DFT results

[r2SCAN, harmonic, at constant volume] Rb₂AgAsS₄ [P1̄]: harmonic heat capacity at 298 K by r2SCAN = 185.6 J/(mol K)
[r2SCAN, harmonic, at constant volume] La12Ni6Pb [Im-3]: harmonic heat capacity at 298 K by r2SCAN = 467 J/(mol K)